First-principles data

When SnGe6Pb in R3m, no. 160 is calculated with GGA-PBEsol, the lowest zone-center optical phonon frequency (negative if imaginary) is 19.33 cm⁻¹.